crystal	symmetry	theory	result
GeSi3	P3m1	PET-OMAD-S (machine-learned potential)	volume of the conventional unit cell 82.36 Å³; number of atoms in the cell 4
half-Heusler HoNiSb	-	PBE	volume of the conventional unit cell (Z = 4) 254.0 Å³
Mg2CdZnTe3Se	Pmm2	PBEsol	volume of the conventional unit cell 242.5 Å³; number of atoms in the cell 8; volume per atom 30.31 Å³
ZrNbSb	Fmmm	PET-OMat-S (machine-learned potential)	volume of the conventional unit cell 512.9 Å³; number of atoms in the cell 24; volume per atom 21.37 Å³